Formula & Symmetry & Case & Method & E_vac − E_VBM [eV] \\
\hline
hexagonal Ce3AlTiS7(10-11) surface & P63, hexagonal & top layer a half layer of S, then Ce and Ti, from the bulk band edges & r2SCAN meta-GGA & 3.77 \\
double perovskite Ba2MgWO6(111) surface & - & top layer a half layer of Mg, then BaO3, from the bulk band edges & HSE06 hybrid DFT & 4.87 \\
CuZn2AlSe4 & I-42m & (101) surface, ending in half a plane of Cu over Se, from the bulk band edges & r2SCAN meta-GGA & 5.40 \\
pinchite (Hg5O4Cl2) & - & (010) surface plane, top layer a half layer of Hg, then Cl, from the bulk band edges & HSE06 hybrid DFT & 7.15 \\
tetragonal Cu2GaAlSe4(110) surface & I-4, tetragonal & top layer CuGaSe2, then CuAlSe2, from the bulk band edges & HSE06 hybrid DFT & 5.76 \\
rhombohedral LuCuO2(01-15) surface & R-3m, rhombohedral & top layer a half layer of LuO2, then Cu, from the bulk band edges & r2SCAN meta-GGA & 5.33 \\
Cr2Ta2O11 & R-3m & (0001) surface, no spin & r2SCAN+rVV10 & 8.71 \\
Cu2Ga2TeSe3 & C2 & (11-1) surface, ending in CuGaTeSe over GaSe2, from the bulk band edges & r2SCAN meta-GGA & 5.03 \\
monoclinic Li5NbO5(001) surface & C2/m, monoclinic & top layer a half layer of Li, then Li and O, from the bulk band edges & r2SCAN meta-GGA & 4.45 \\
orthorhombic PtSnS(120) surface & Pca21, orthorhombic & top layer Pt, then Sn2S2, from the bulk band edges & HSE06 hybrid DFT & 5.55 \\
CuC4ONH7Cl & C2/m & (100) surface, ending in O (out of CuC2ONH2) over H (out of 3 H), C, CH2, 2 H (out of 3 H), CuC2NH2 (out of CuC2ONH2) and 2 Cl, from the bulk band edges & r2SCAN+rVV10 & 5.39 \\
trigonal SrCa2O3(10-12) surface & P-3m1, trigonal & top layer SrCa2O3, then SrCa2O3, from the bulk band edges & HSE06 hybrid DFT & 4.77 \\
tetragonal Fr4HfTe4(110) surface & I-42m, tetragonal & 10.9 Å film & MS0 & 4.02 \\
Ag4(SO4)Te & P213 & (100) surface, ending in 2 O over Ag, from the bulk band edges & r2SCAN meta-GGA & 6.39 \\
CdSnO3 & P21/m & (010) surface, 9.8 Å film & r2SCAN meta-GGA & 6.24 \\
rhombohedral Ba4HfRu3O12(10-11) surface & R-3m, rhombohedral & top layer Ba, then O, from the bulk band edges & HSE06 hybrid DFT & 3.98 \\
1T-Li2NiO2(0001) surface & - & - & r2SCAN+U & 3.29 \\